DFT results

tetragonal FePd8 [I4/mmm]; DFT (r2SCAN); total magnetic moment: 6.32 μB/formula unit
tetragonal Ti3Ir4Al [I4/mmm]; DFT (r2SCAN); total magnetic moment: 0.00 μB/formula unit
LaAgPb2 [P4/nmm]; DFT (r2SCAN); total magnetic moment: 0.00 μB/formula unit
tetragonal SrAg7Au8F32 [I422]; PBE0; total magnetic moment: 1.00 μB/formula unit
Sr2Pd3Bi4 [I4/mmm]; DFT (r2SCAN); total magnetic moment: 0.00 μB/formula unit
monoclinic TlInCl6 [C2/m]; r2SCAN+rVV10; total magnetic moment: 0.00 μB/formula unit
rhombohedral Bi3Se4 [R-3m]; DFT (r2SCAN); total magnetic moment: 0.00 μB/formula unit
stannite Ag2CoSnS4; vdW-DF; total magnetic moment: 0.00 μB/formula unit
tetragonal Cu2IrGa [P4/mmm]; DFT (r2SCAN); total magnetic moment: 0.00 μB/formula unit
rhombohedral YPaC2 [R-3m]; hybrid DFT (HSE06); total magnetic moment: 0.00 μB/formula unit
CsRuClO6 [P-1]; DFT (r2SCAN) (remark: the magnetic order is undecided); total magnetic moment: 0.31 μB/formula unit
Ba2Cu2Cr2TeS5 [Pm]; DFT (PBEsol) (remark: another spin order may be lower); total magnetic moment: 6.0 μB/formula unit
tetragonal LiFeBr4 [I-4]; PBEsol+SOC (remark: other calculations of this phase find no net moment); total magnetic moment: 4.99 μB/formula unit
CsAs2S3 [Imm2]; r2SCAN+rVV10; total magnetic moment: 0.00 μB/formula unit
tetragonal CoRh6Ni [I4/mmm]; DFT (r2SCAN) (remark: doubtful; another spin order may be lower); total magnetic moment: 2.42 μB/formula unit
tetragonal Zn3BeO4 [I-42m]; DFT (r2SCAN); total magnetic moment: 0.00 μB/formula unit
triclinic Ba2CaYCo8O14 [P1]; r2SCAN+U; total magnetic moment: 0.00 μB/formula unit
orthorhombic SrCr2O3 [Cmmm]; r2SCAN+rVV10; total magnetic moment: 0.00 μB/formula unit
Lu4I5Cl7 [C2]; r2SCAN+rVV10; total magnetic moment: 0.00 μB/formula unit
Cs2SnI2Cl2 [I4/mmm]; hybrid DFT (HSE06); total magnetic moment: 0.00 μB/formula unit
triclinic Ba12MnRu3O28 [P1]; DFT (r2SCAN) (remark: the magnetic order is undecided); total magnetic moment: 3.00 μB/formula unit
AcIn3 [P63/mmc]; r2SCAN+rVV10; total magnetic moment: 0.00 μB/formula unit
trigonal Lu2O2Te [P-3m1]; r2SCAN+rVV10; total magnetic moment: 0.00 μB/formula unit
orthorhombic In2Te2S [Imm2]; r2SCAN+rVV10; total magnetic moment: 0.00 μB/formula unit